Computed values

1. monoclinic Ag<sub>2</sub>Bi<sub>4</sub>O<sub>7</sub> (space group Cc, No. 9): optB86b-vdW magnetic moment per formula unit 0.00 μB